Ga4BPAs4 (Imm2), +1% biaxial strain in the (100) plane
functional: r2SCAN
theoretical band gap: 0.5 eV

tetragonal Sr2TiSnO6 (I4/m, No. 87)
functional: DD-r2SCANH
theoretical band gap: 5.7 eV

rhombohedral Cu3VSe3Te (R3m, No. 160)
functional: HSE06
theoretical band gap: 1.5 eV

tetragonal CdZnSi2As4 (I-4, No. 82)
functional: HSE06
theoretical band gap: 1.7 eV

CaF2-type NiSi2, +6.75% shear strain between [110] and [001]
functional: HISS
theoretical band gap: 0.0 eV

CuCoS2, (11-20) thin film, about 12 Å thick (on the ordered crystal's own axes), with Ni for the outermost Co
functional: HSE06
theoretical band gap: 0.0 eV

orthorhombic Re2S2TeSe (Imm2, No. 44)
functional: HSE06
remark: doubtful
theoretical band gap: 0.4 eV

Ag2Cu4Ta2TeSe7 (Cm)
functional: HSE06
theoretical band gap: 2.2 eV